Calculated properties

Cs8Hg7NiH8F48 (space group Cm)
functional: r²SCAN
conventional cell volume (Z = 2): 2343 Å³

Nb5MoCu4 (space group P4/mmm)
functional: r²SCAN
conventional cell volume (10 atoms): 153.1 Å³
volume per atom: 15.31 Å³

monoclinic Si4Ti3V2 (space group P2_1/c)
functional: PET-OMAD-S (machine-learned potential)
conventional cell volume (Z = 2): 253.8 Å³

monoclinic GaInO6Sc2 (space group Cm)
functional: MACE-MPA-0 (machine-learned potential)
conventional cell volume: 249.4 Å³
number of atoms in the cell: 20

CaCu2Ga (space group Pnma)
functional: r²SCAN
conventional cell volume (Z = 4): 280.8 Å³

tetragonal CaCo2Ge2 (space group I4/mmm)
functional: PBEsol
conventional cell volume (Z = 2): 156.3 Å³
volume per atom: 15.63 Å³

rhombohedral GeSnTe2 (space group R3m)
functional: RPBE
conventional cell volume (hexagonal axes): 393.0 Å³
number of atoms in the cell: 12

cubic Br6Cs2InSc (space group Fm-3m)
functional: PBE
conventional cell volume: 1596 Å³
number of formula units Z: 4

ZnIn2Te4 (space group I-4)
functional: PBEsol
conventional cell volume (Z = 2): 458.6 Å³

BaBeSi (space group Pnma)
functional: PET-OMAD-S (machine-learned potential)
conventional cell volume (12 atoms): 295.0 Å³

B20 NiSi
functional: r²SCAN
conventional cell volume: 88.88 Å³
number of formula units Z: 4

Mo3Al5 (space group Cmmm)
functional: PBEsol
conventional cell volume (16 atoms): 238.0 Å³
volume per atom: 14.88 Å³

tetragonal AuIn4Rh (space group P4/mmm)
functional: PBEsol
conventional cell volume: 131.4 Å³
number of formula units Z: 1

CuFe3O6 (space group R3)
functional: r2SCAN+U
conventional cell volume (hexagonal axes): 298.8 Å³
number of formula units Z: 3
volume per atom: 9.960 Å³

orthorhombic CSi2Sn (space group Pmm2)
functional: PET-OMat-S (machine-learned potential)
conventional cell volume: 71.55 Å³
number of formula units Z: 1

MoS2 (space group P-3m1)
functional: PBE
conventional cell volume: 61.89 Å³
number of formula units Z: 1